| formula | space group | theory | adsorption energy of CO by HSE06+D4 [eV] |
|---|---|---|---|
| monoclinic TlSc3S5(100) surface | C2/m | the study of adsorption in HSE06+D4 (starting from r2SCAN+rVV10's structures) | -0.72 |